Calculated properties

When HgPBr (#8) is calculated with DFT (LDA), the unit cell volume (6 atoms) is 152.9 Å³. When Co3SiAl2 (#123) is calculated with DFT (r2SCAN), the cell volume (6 atoms) is 66.19 Å³. When carbon disulfide (CS2) (#136) is calculated with rVV10, the conventional cell volume (Z = 2) is 154.7 Å³. We ran r²SCAN+D4 on P2O2NH7 (#1) and found that its unit-cell volume (12 atoms) is 126.6 Å³ and its volume per atom is 10.55 Å³. We ran PET-OMat-S (machine-learned potential) on PtHfSi (#62) and found that its volume of the unit cell (Z = 4) is 194.4 Å³. We ran MS2 on LiVTe2 (P63/mmc) and found that its volume of the conventional unit cell (Z = 2) is 168.1 Å³. We ran DFT (PBEsol) on AlYSc2N4 (#99) (remark: doubtful: it relaxed to a cell whose proportions differ from the given one's by over 8%) and found that its unit cell volume is 92.40 Å³ and its number of formula units Z is 1. When Ti2HfB6 (#191) is calculated with OFR2, the volume of the unit cell is 81.03 Å³ and the number of formula units Z is 1. We ran CHGNet 0.3.0 (machine-learned potential) on Ba2GeO4 (I4/mmm) and found that its unit cell volume (Z = 2) is 216.9 Å³. When AlO4N (#169) is calculated with DFT (r2SCAN), the unit cell volume is 531.4 Å³ and the number of atoms in the cell is 36. We ran HSEsol on chalcopyrite lithium aluminum telluride and found that its unit cell volume is 467.8 Å³ and its number of atoms in the cell is 16. We ran DFT (r2SCAN) on Al2YN3 (#156) and found that its cell volume V (Z = 1) is 76.80 Å³. We ran DFT (LDA) on PtSnSSe3 (#6) (remark: doubtful: it relaxed to a cell whose proportions differ from the given one's by over 8%) and found that its unit-cell volume is 126.5 Å³, its number of formula units Z is 1 and its volume per atom is 21.08 Å³. We ran DFT (PBE) on HZO (HfZrO4) (#50) and found that its cell volume V is 136.6 Å³, its number of atoms in the cell is 12 and its volume per atom is 11.39 Å³. We ran r²SCAN+U on CaLa3Ti4O12 (Pm) and found that its unit cell volume (Z = 1) is 244.6 Å³. We ran DFT (PBE) on CsCl-type AlSc and found that its conventional cell volume (Z = 1) is 38.61 Å³ and its volume per atom is 19.30 Å³. We ran DFT (r2SCAN) on Zr2HfSiO8 (#47) and found that its unit-cell volume (Z = 1) is 139.0 Å³ and its volume per atom is 11.58 Å³. We ran DFT (r2SCAN) on PdSi3P2 (#1) and found that its unit-cell volume is 206.3 Å³, its number of atoms in the cell is 12 and its volume per atom is 17.19 Å³. When TaFeCa2O6 (#14) is calculated with r²SCAN+U, the volume of the conventional unit cell (Z = 2) is 234.0 Å³. We ran SevenNet-0 (machine-learned potential) on MnP-type vanadium monosulfide and found that its conventional cell volume is 107.7 Å³ and its number of atoms in the cell is 8. We ran DFT (PBE) on strontium zirconate (SrZrO3) (#99) and found that its unit cell volume is 73.21 Å³ and its number of atoms in the cell is 5. We ran DFT (PBEsol) on Ga2In3As5 (#5) and found that its cell volume V is 517.6 Å³ and its number of formula units Z is 2. When Cu6Pt2Mn (#12) is calculated with DFT (r2SCAN) (remark: not the ground state), the cell volume (18 atoms) is 228.8 Å³ and the volume per atom is 12.71 Å³. We ran r²SCAN+D3(BJ)-ATM on InLi6Ba2 (#164) and found that its volume of the unit cell is 256.8 Å³ and its number of atoms in the cell is 9. We ran DFT (r2SCAN) on CuYBaO3 (#12) and found that its unit cell volume is 420.7 Å³, its number of formula units Z is 4 and its volume per atom is 17.53 Å³. We ran hybrid DFT (HSE06) on americium triiodide (AmI3) (#176) and found that its cell volume V is 302.8 Å³, its number of atoms in the cell is 8 and its volume per atom is 37.85 Å³. When AuLaSeTe (#166) is calculated with r²SCAN+SOC, the unit cell volume (hexagonal axes) is 731.5 Å³ and the number of atoms in the cell is 24. When InPdPtY (#216) is calculated with r²SCAN+SOC, the volume of the conventional unit cell is 307.2 Å³ and the number of formula units Z is 4. We ran rVV10 on Zr2HfS2Se4 (#156) and found that its unit cell volume is 224.4 Å³, its number of formula units Z is 1 and its volume per atom is 24.94 Å³. When BiSb3S6 (#11) is calculated with r²SCAN+rVV10, the unit cell volume is 495.2 Å³ and the number of atoms in the cell is 20. We ran DFT (r2SCAN) on Al2AuIrTi2 (#187) and found that its volume of the conventional unit cell is 93.54 Å³ and its number of atoms in the cell is 6. When Al2B2N3As (P3m1) is calculated with PBE+D3(BJ), the unit cell volume (16 atoms) is 211.3 Å³.